Simulation summary

Ca2MgAu3 in P-3m1; DFT (r2SCAN); real dielectric function ε1(633 nm): -12; dielectric loss factor ε″ at 633 nm wavelength: 8.7
Rh3As2 in P2_1/m; DFT (r2SCAN); real dielectric function ε1(633 nm): 5.7; dielectric loss factor ε″ at 633 nm wavelength: 23
Ce2OsN3 in Immm; DFT (r2SCAN); real dielectric function ε1(633 nm): -7.3; dielectric loss factor ε″ at 633 nm wavelength: 14
Zn6Ga5 in C2/m; DFT (r2SCAN); real dielectric function ε1(633 nm): -45; dielectric loss factor ε″ at 633 nm wavelength: 33
ScMgNiZn in F-43m; DFT (r2SCAN); real dielectric function ε1(633 nm): -5.2; dielectric loss factor ε″ at 633 nm wavelength: 10
La2Ga3Sn3 in Pmmm; DFT (r2SCAN); real dielectric function ε1(633 nm): -19; dielectric loss factor ε″ at 633 nm wavelength: 26
Sr2PtZn3Sn4 in P-4m2; DFT (r2SCAN); real dielectric function ε1(633 nm): 4.1; dielectric loss factor ε″ at 633 nm wavelength: 18
CrFe2Pt in P4/mmm; DFT (r2SCAN); real dielectric function ε1(633 nm): 4.3; dielectric loss factor ε″ at 633 nm wavelength: 49
GaSn4Te5 in Immm; r2SCAN+rVV10; real dielectric function ε1(633 nm): -26; dielectric loss factor ε″ at 633 nm wavelength: 51
Ag2Zn3Ga8 in Cmmm; DFT (r2SCAN); real dielectric function ε1(633 nm): -33; dielectric loss factor ε″ at 633 nm wavelength: 26
YAgZnGa2 in I-4m2; DFT (r2SCAN); real dielectric function ε1(633 nm): -2.4; dielectric loss factor ε″ at 633 nm wavelength: 15
Mg3Ag4 in I4/mmm; DFT (r2SCAN); real dielectric function ε1(633 nm): -14; dielectric loss factor ε″ at 633 nm wavelength: 13
La3Ni3Bi in P6_3/m; DFT (r2SCAN); real dielectric function ε1(633 nm): 3.4; dielectric loss factor ε″ at 633 nm wavelength: 20
CaNi2GeSi in I4mm; DFT (r2SCAN); real dielectric function ε1(633 nm): -2.2; dielectric loss factor ε″ at 633 nm wavelength: 8.4
Sr3Rh7Zn2 in R-3m; DFT (r2SCAN); real dielectric function ε1(633 nm): -12; dielectric loss factor ε″ at 633 nm wavelength: 24
BaTi2Nb2O6 in P4/mmm; r2SCAN+U; real dielectric function ε1(633 nm): 6.1; dielectric loss factor ε″ at 633 nm wavelength: 12
HfTiAs2Te2 in Imm2; DFT (r2SCAN); real dielectric function ε1(633 nm): 7.0; dielectric loss factor ε″ at 633 nm wavelength: 18
FeNi2Pt in I-4m2; DFT (r2SCAN); real dielectric function ε1(633 nm): -6.2; dielectric loss factor ε″ at 633 nm wavelength: 36
Sc3Ru2Ga4 in C2/m; DFT (r2SCAN); real dielectric function ε1(633 nm): 2.9; dielectric loss factor ε″ at 633 nm wavelength: 24
Pd5P2 in C2/c; DFT (r2SCAN); real dielectric function ε1(633 nm): -2.8; dielectric loss factor ε″ at 633 nm wavelength: 18
MgInGa2 in Cmcm; DFT (r2SCAN); real dielectric function ε1(633 nm): -21; dielectric loss factor ε″ at 633 nm wavelength: 41
TaRuRhZn in F-43m; DFT (r2SCAN); real dielectric function ε1(633 nm): 12; dielectric loss factor ε″ at 633 nm wavelength: 26
Zr4Ga3Ge in Pmm2; DFT (r2SCAN); real dielectric function ε1(633 nm): 5.4; dielectric loss factor ε″ at 633 nm wavelength: 17
VCr4Al in P4/mmm; DFT (r2SCAN); real dielectric function ε1(633 nm): 11; dielectric loss factor ε″ at 633 nm wavelength: 25